rock-salt MgSe in Fm-3m, -0.75% uniaxial strain along [111]
functional: GGA-PBEsol
mean κ_lat (T = 300 K): 11.68 W/mK
κL (⊥ c, 300 K): 11.53 W/mK
phonon thermal conductivity along the c-axis at 300 K: 11.97 W/mK
isotropic average of the lattice thermal conductivity tensor at 300 K in the absence of isotopic disorder: 12.04 W/mK

trigonal Ba₂SrMg₆N₆ in No. 162
functional: PET-OMat-S+D3(BJ) (machine-learned potential)
mean κ_lat (T = 300 K): 4.642 W/mK
κL (⊥ c, 300 K): 5.419 W/mK
phonon thermal conductivity along the c-axis at 300 K: 3.089 W/mK
isotropic average of the lattice thermal conductivity tensor at 300 K in the absence of isotopic disorder: 4.699 W/mK